At the r2SCAN+U level, Ag$_2$Ni$_2$PtO$_6$ (space group C2/m) shows an energy above hull of 81 meV/atom, a states at Fermi level of 0.32 per eV per atom, an unenhanced Sommerfeld coefficient of 8.2 mJ/(mol K²), a density of 7.93 g/cm³ and a formation energy with spin-orbit coupling of -0.704 eV/atom.
At the DFT (r2SCAN) level, Mg$_8$Au$_6$Al (space group R$\bar{3}$) shows an energy above hull of 13 meV/atom, a cohesive energy of 3.06 eV/atom, a states at Fermi level of 0.35 per eV per atom, an unenhanced Sommerfeld coefficient of 12.4 mJ/(mol K²), a density of 7.94 g/cm³ and a formation energy with spin-orbit coupling of -0.561 eV/atom.